Simulation summary

Q: What does DFT (r2SCAN) give for monoclinic BaPd(SeO3)2 in C2/c?
A: The frequency of the most intense IR-active phonon is 632 cm⁻¹, the intensity of the strongest infrared line is 1845 km/mol, the total IR intensity is 4989 km/mol and the maximum polar LO phonon wavenumber is 844 cm⁻¹.

Q: What does r2SCAN and PBEsol+U give for tetragonal PdAlCr4S8 in I-4m2?
A: The frequency of the most intense IR-active phonon is 405 cm⁻¹, the intensity of the strongest infrared line is 1424 km/mol, the total IR intensity is 3906 km/mol and the maximum polar LO phonon wavenumber is 421 cm⁻¹.

Q: What does DFT (r2SCAN) give for rhombohedral lanthanum gallate?
A: The frequency of the most intense IR-active phonon is 312 cm⁻¹, the intensity of the strongest infrared line is 2037 km/mol, the total IR intensity is 4425 km/mol and the maximum polar LO phonon wavenumber is 661 cm⁻¹.

Task: estimate the DFT (r2SCAN) result for δ-zinc dicyanoaurate in C2/c.
Answer: frequency of the most intense IR-active phonon 2230 cm⁻¹, intensity of the strongest infrared line 661 km/mol, total IR intensity 2052 km/mol and maximum polar LO phonon wavenumber 2254 cm⁻¹

Task: estimate the r2SCAN+rVV10 and r2SCAN result for orthorhombic Sn2SeS in Pmn21.
Answer: frequency of the most intense IR-active phonon 171 cm⁻¹, intensity of the strongest infrared line 440 km/mol, total IR intensity 2299 km/mol and maximum polar LO phonon wavenumber 295 cm⁻¹

Task: estimate the r2SCAN+rVV10 and r2SCAN result for PdSe2O5 in C2/c.
Answer: frequency of the most intense IR-active phonon 707 cm⁻¹, intensity of the strongest infrared line 1671 km/mol, total IR intensity 3747 km/mol and maximum polar LO phonon wavenumber 841 cm⁻¹

Q: What does DFT (r2SCAN) give for monoclinic Ca3Al2P4 in C2/c?
A: The frequency of the most intense IR-active phonon is 403 cm⁻¹, the intensity of the strongest infrared line is 932 km/mol, the total IR intensity is 5728 km/mol and the maximum polar LO phonon wavenumber is 456 cm⁻¹.

Task: estimate the DFT (r2SCAN) result for Mg2GeS4 in Pnma.
Answer: frequency of the most intense IR-active phonon 293 cm⁻¹, intensity of the strongest infrared line 354 km/mol, total IR intensity 2922 km/mol and maximum polar LO phonon wavenumber 452 cm⁻¹